Simulation summary

## cubic RuSe$_2$, p-type carriers
r2SCAN with spin–orbit coupling results
remark: The undoped crystal's own electrons and holes change the coefficient by 10 μV/K or more up to 10¹⁹ per cm³ at 600 K and up to 10²⁰ at 900 K, and the second set's often at heavier doping and lower temperature too. Those values, of which some even have their sign reversed, hang on the gap, and on giving electrons and holes the same relaxation time. r2SCAN usually makes a gap too narrow. HSE06 gives these bands a gap of 1.24 eV
Seebeck coefficient at 600 K and a carrier concentration of 1e+18 cm⁻³: -236 uV/K
Seebeck coefficient at 600 K and a carrier concentration of 1e+19 cm⁻³: 458 uV/K
Seebeck coefficient at 600 K and a carrier concentration of 1e+20 cm⁻³: 463 uV/K
Seebeck coefficient at 600 K and a carrier concentration of 1e+21 cm⁻³: 272 uV/K

## C15 PrPt$_2$, CB electrons
r2SCAN with spin–orbit coupling results
remark: The undoped crystal's own electrons and holes change the coefficient by 10 μV/K or more up to 10²¹ per cm³ at 300 K, up to 10²¹ at 600 K and up to 10²¹ at 900 K, and the second set's often at heavier doping and lower temperature too. Those values, of which some even have their sign reversed, hang on the overlap, and on giving electrons and holes the same relaxation time
Seebeck coefficient at 600 K and a carrier concentration of 1e+18 cm⁻³: 33 uV/K
Seebeck coefficient at 600 K and a carrier concentration of 1e+19 cm⁻³: 33 uV/K
Seebeck coefficient at 600 K and a carrier concentration of 1e+20 cm⁻³: 33 uV/K
Seebeck coefficient at 600 K and a carrier concentration of 1e+21 cm⁻³: 27 uV/K

## CaSb$_4$Te$_7$ (#164), p-type carriers
HSE06 with spin–orbit coupling results
Seebeck coefficient at 600 K and a carrier concentration of 1e+19 cm⁻³: 226 uV/K
Seebeck coefficient at 600 K and a carrier concentration of 1e+20 cm⁻³: 128 uV/K
Seebeck coefficient at 600 K and a carrier concentration of 1e+21 cm⁻³: 33 uV/K

## OSSb$_2$Se (#12), CB electrons
r2SCAN with spin–orbit coupling results
Seebeck coefficient at 600 K and a carrier concentration of 1e+18 cm⁻³: -572 uV/K
Seebeck coefficient at 600 K and a carrier concentration of 1e+19 cm⁻³: -375 uV/K
Seebeck coefficient at 600 K and a carrier concentration of 1e+20 cm⁻³: -189 uV/K
Seebeck coefficient at 600 K and a carrier concentration of 1e+21 cm⁻³: -38 uV/K

## Ti2Ni2InSb (I-42d), holes
HSE06 with spin–orbit coupling results
Seebeck coefficient at 600 K and a carrier concentration of 1e+18 cm⁻³: 124 uV/K
Seebeck coefficient at 600 K and a carrier concentration of 1e+19 cm⁻³: 530 uV/K
Seebeck coefficient at 600 K and a carrier concentration of 1e+20 cm⁻³: 354 uV/K
Seebeck coefficient at 600 K and a carrier concentration of 1e+21 cm⁻³: 163 uV/K

## B$_4$La$_5$N$_9$ (#57), CB electrons
r2SCAN with spin–orbit coupling results
Seebeck coefficient at 600 K and a carrier concentration of 1e+18 cm⁻³: -673 uV/K
Seebeck coefficient at 600 K and a carrier concentration of 1e+19 cm⁻³: -475 uV/K
Seebeck coefficient at 600 K and a carrier concentration of 1e+20 cm⁻³: -278 uV/K
Seebeck coefficient at 600 K and a carrier concentration of 1e+21 cm⁻³: -96 uV/K

## NH6PO4 (I-42d), holes
HSE06 with spin–orbit coupling results
remark: The holes are so heavy that they may hop rather than move in bands, which the calculation assumes
Seebeck coefficient at 600 K and a carrier concentration of 1e+18 cm⁻³: 853 uV/K
Seebeck coefficient at 600 K and a carrier concentration of 1e+19 cm⁻³: 655 uV/K
Seebeck coefficient at 600 K and a carrier concentration of 1e+20 cm⁻³: 456 uV/K
Seebeck coefficient at 600 K and a carrier concentration of 1e+21 cm⁻³: 257 uV/K